Computed values

Within r2SCAN with HSE06 band edges, a vacancy on the Si sublattice in Cu$_{2}$SiS$_{3}$ (No. 36) is found to have a unpaired electrons (charge 0) of 0.00, a unpaired electrons (charge -1) of 1, a unpaired electrons (charge -2) of 2 and a unpaired electrons (charge -3) of 1.
Within DFT (r2SCAN), the CuGaSiSe$_{4}$ (100) surface (No. 82) (terminated by a half-occupied layer of Se, with CuGaSi beneath, from the bulk band edges) is found to have a surface electron affinity of 4.17 eV.
Within r2SCAN+rVV10 with HSE06 band edges, Li$_{2}$O(111) [Fm$\bar{3}$m]/Ba$_{3}$V$_{2}$O$_{8}$(0001) [R$\bar{3}$m] is found to have a valence offset (film less substrate) of 1.72 eV and a conduction offset (film less substrate) of 3.04 eV.
Tl$_{3}$CeBr$_{2}$Cl$_{6}$ (No. 10) was studied in r2SCAN+rVV10 shifted to the HSE06 gap, where its theoretical onset above band gap equals 0.18 eV, its onset of direct absorption at 10 per μm equals 1.78 eV, its direct absorption at 589 nm equals 9.4 per μm and its efficiency of an ideal solar cell 0.5 μm thick by direct absorption equals 24.7 %.
Within r2SCAN+U+rVV10, CsMnCl$_{3}$ (No. 166) is found to have a rms displacement along one axis at 298 K (Cs) of 0.155 Å, a rms displacement along one axis at 298 K (Mn) of 0.121 Å and a rms displacement along one axis at 298 K (Cl) of 0.141 Å.
SrSeO4 (I41/a) (-2.25% biaxial strain in the (001) plane) was studied in r2SCAN+D4, where its lowest optical phonon at the zone centre (negative if imaginary) equals 99.42 cm⁻¹, its mean electronic relative permittivity equals 2.998, its long-wavelength refractive index (mean over directions) equals 1.732 and its birefringence (extraordinary less ordinary index) equals -0.010.
Free carriers (electrons) in C$_{10}$H$_{8}$AgClN$_{2}$ (No. 15) was studied in HSE06+SOC (remark: The electrons are so heavy that they may hop rather than move in bands, which the calculation assumes), where its Seebeck coefficient at 900 K (doping 1e+18 per cm³) equals -794 μV/K, its Seebeck coefficient at 900 K (doping 1e+19 per cm³) equals -596 μV/K, its Seebeck coefficient at 900 K (doping 1e+20 per cm³) equals -397 μV/K and its Seebeck coefficient at 900 K (doping 1e+21 per cm³) equals -193 μV/K.
Within DFT (PBEsol), Ti2FeIr2PdZnGa (I212121) is found to have a theoretical band gap of 0.00 eV.
SrEuH2Cl2 (P4mm) was studied in DFT (r2SCAN), where its magnetic moment equals 1.17 μB/atom.
Within DFT (r2SCAN), L12 Fe$_{3}$Al (No. 221) is found to have an interband ε2 (0.5 eV) of 33, an interband ε2 (0.75 eV) of 51, an interband ε2 (1 eV) of 52, an interband ε2 (1.25 eV) of 53, an interband ε2 (1.5 eV) of 39 and an interband ε2 (2 eV) of 24.
Within r2SCAN+rVV10 with HSE06 band edges, F on Te's site in Cu2ZrTe3 (C2/m) (site 4i at 0.42 0 0.64) is found to have a transition level above valence band (+1/0) of 0.24 eV and a transition level below conduction band (+1/0) of 0.06 eV.
Within DFT (r2SCAN), ScPd14Cu (P4/mmm) is found to have a states at the Fermi level per eV per atom of its element (Sc 3d) of 0.10, a states at the Fermi level per eV per atom of its element (Pd 4d) of 1.23 and a states at the Fermi level per eV per atom of its element (Cu 3d) of 0.19.
Within DFT (LDA), wurtzite GaAs (P63mc) (+1.5% biaxial strain in the (11-20) plane) is found to have a lowest optical phonon at the zone centre (negative if imaginary) of 57.18 cm⁻¹.
ordered Mg$_{0.25}$Zn$_{0.75}$Se (No. 115) (same cell size and shape as CdZn$_{3}$Se$_{4}$) was studied in PET-OMat-S (machine-learned potential), where its elastic constant C44 equals 31.22 GPa, its Poisson's ratio (Hill average) equals 0.281, its longitudinal speed of sound in a polycrystal equals 4.210 km/s, its transverse speed of sound in a polycrystal equals 2.324 km/s and its elastic Debye temperature equals 263.4 K.
Within DFT (r2SCAN), Sc$_{4}$Ru$_{2}$ZnAl (No. 123) is found to have a magnetic moment of 0.00 μB/atom.
Within DFT (r2SCAN), ScCmO$_{4}$ (No. 123) is found to have a mean interband ε2 from 800 to 2500 nm of 7.5.